Computed values

Formula & Space group & Theory & Electron-phonon coupling λ \\
\hline
IrTe2 & P-3m1 & linear response in r²SCAN & 0.92 \\
tetragonal Ta2Nb2In & I4/mmm & linear response in r²SCAN & 0.57 \\